Compound  Symmetry  Theory  Volume [Å³ per atom]
XA-type CoFe2Si  -  PET-OMat-S (machine-learned potential)  11
Tl2Mg5Te8  I-4m2  r2SCAN+rVV10  35
rhombohedral ZnHgO2  R-3m  HSE06  14
monoclinic Sn2NpLiBr8  P2/m  r2SCAN+rVV10  33
monoclinic Zn2SnCdO4  P2/m  PBEsol  12
tetragonal GaSrN  P4/nmm  r2SCAN  19
CoCu  Amm2  MEAM (force field)  12
CsAlP2TeS6  C2  r2SCAN+rVV10  28